monoclinic Ag₂Al₂STe₃ (space group C2, no. 5), Sb_S, 1 in every 6 substituted by r2SCAN -> total spin moment m_s of the cell 1 μ_B, highest spin moment of any atom 0.236 μ_B
tetragonal MnNb₂Rh₉ (space group P4/mmm, no. 123) by r2SCAN -> Fermi-level density of states 0.73 per eV per atom
monoclinic AgBr₄Ca (space group P2₁/c, no. 14) by r²SCAN+rVV10 -> zz component of the Ag electric-field-gradient tensor in its principal axis system -5.46 ×10²¹ V/m², asymmetry parameter of the electric field gradient at Ag 0.08, zz component of the Ca electric-field-gradient tensor in its principal axis system -1.39 ×10²¹ V/m², asymmetry parameter of the electric field gradient at Ca 0.29, Ca quadrupolar coupling constant C_Q (absolute value) 1.37 MHz, highest-frequency Ca NQR line 0.291 MHz
monolayer SnS₂ contacted by Ru(0001) by r²SCAN+rVV10 (remark: the sheet didn't stay whole) -> unrelaxed work of separation W_sep 6.152 J m⁻², vertical distance between the monolayer and the surface 1.789 Å, WF of the contact 5.140 eV, change in E_vac after adding the 2D layer 0.745 eV